Computed values

Formula	Theory	Remark	Schottky barrier to the conduction band [eV]	Schottky barrier to the valence band [eV]
MoSi2(001)/YCuS2(100) interface	r²SCAN+rVV10 with HSE06 band edges	this method failed a lab check: a barrier's change between two metals on one substrate	1.09	1.56